DFT results

* C6H12PON3 (R3m): r2SCAN+rVV10 enthalpy of formation -0.19 eV atom⁻¹
* rhombohedral ScTl2InCl6 (R3, rhombohedral): rev-vdW-DF2 (remark: doubtful: it includes the strain energy of another functional's geometry) enthalpy of formation -1.57 eV atom⁻¹
* monoclinic Zr3Zn2Ga4 (C2/m, monoclinic): r²SCAN enthalpy of formation -0.57 eV atom⁻¹
* ZnInGa (F-43m): r²SCAN enthalpy of formation 0.04 eV atom⁻¹
* AgAuGa2Se4 (Ama2): r²SCAN enthalpy of formation -0.39 eV atom⁻¹
* orthorhombic TaCo6Al5 (Cmmm, orthorhombic): r²SCAN enthalpy of formation -0.49 eV atom⁻¹
* BaCeCu2Cl8 (P-3): r2SCAN+rVV10 enthalpy of formation -1.88 eV atom⁻¹
* tetragonal CdMnGeO4 (P4_122, tetragonal): r2SCAN+U+rVV10 enthalpy of formation -1.81 eV atom⁻¹